Calculated properties

Q: What does PBEsol+SOC give for rhombohedral SrThCl6 (#148) (remark: doubtful: it includes the strain energy of another functional's geometry)?
A: The formation energy is -2.27 eV per atom.

Q: What does r2SCAN give for monoclinic CrHf2S4 (#12)?
A: The formation energy is -1.52 eV per atom.

Task: estimate the HSE06 result for orthorhombic Cu2GeO3 (#20).
Answer: formation energy -1.03 eV per atom

Task: estimate the PBEsol result for Magnéli phase tetratitanium heptaoxide.
Answer: formation energy -3.08 eV per atom
In experiments on it, the formation enthalpy is -3389.6 kJ/mol, or -3.1937 eV/atom (298 K).

Q: What does r2SCAN give for Mg2Ag5Ga4 (P-1)?
A: The formation energy is -0.05 eV per atom.

Q: What does r2SCAN give for trigonal GaAlPSb (#156)?
A: The formation energy is -0.30 eV per atom.

Task: estimate the r2SCAN result for tetragonal BaMg2Ge2 (#139).
Answer: formation energy -0.56 eV per atom

Task: estimate the MACE-MPA-0 (machine-learned potential) result for monoclinic bismuth orthotantalate (#8).
Answer: formation energy -2.35 eV per atom

Task: estimate the optB88-vdW result for trigonal Sn3S2Se4 (#156).
Answer: formation energy -0.34 eV per atom

Q: What does r²SCAN+U+rVV10 give for monoclinic RbBiCrCl6 (#5)?
A: The formation energy is -1.46 eV per atom.

Q: What does SevenNet-0 (machine-learned potential) give for hexagonal MoCu3 (#194)?
A: The formation energy is 0.19 eV per atom.

Q: What does vdW-DF3-opt2 give for tetragonal Mg2AgAlS4 (#121) (remark: doubtful: it includes the strain energy of another functional's geometry)?
A: The formation energy is -1.23 eV per atom.

Task: estimate the r2SCAN result for monoclinic CaLaCu2 (#11).
Answer: formation energy -0.14 eV per atom

Task: estimate the r²SCAN+rVV10 result for monoclinic KLiCeS3 (#11).
Answer: formation energy -1.79 eV per atom

Task: estimate the r²SCAN+rVV10 result for trigonal Ti13Se10S16 (#164).
Answer: formation energy -1.40 eV per atom

Q: What does rSCAN give for tetragonal ZrNiAuSi2 (#119) (remark: doubtful: it includes the strain energy of another functional's geometry)?
A: The formation energy is -0.53 eV per atom.

Q: What does r2SCAN give for MoOsSi (Pnma)?
A: The formation energy is -0.28 eV per atom.

Q: What does r2SCAN give for tetragonal SmCu2Si2 (#139)?
A: The formation energy is -0.65 eV per atom.

Q: What does r²SCAN+rVV10 give for rhombohedral Na4SrSb2 (#166)?
A: The formation energy is -0.73 eV per atom.

Q: What does PET-OMAD-S (machine-learned potential) give for Pb3ZnSe2Te2 (Amm2)?
A: The formation energy is -0.39 eV per atom.

Q: What does r2SCAN give for orthorhombic Mo2CuRh (#25)?
A: The formation energy is 0.03 eV per atom.

Q: What does r²SCAN+rVV10 give for trigonal Sn3SbAs (#156)?
A: The formation energy is -0.01 eV per atom.

Q: What does PBE give for NdScO3 (Pnma)?
A: The formation energy is -3.47 eV per atom.

Task: estimate the r²SCAN+rVV10 result for NbPd2Te3 (P21/m).
Answer: formation energy -0.47 eV per atom